Formula & Space group & Theory & Result \\
\hline
Cs2TeI6 & Fm-3m & LDA & volume of the conventional unit cell (36 atoms) 1467 Å³; volume per atom 40.75 Å³ \\
CdSiTeO6 & P312 & BEEF-vdW & conventional cell volume 107.7 Å³; number of formula units Z 1 \\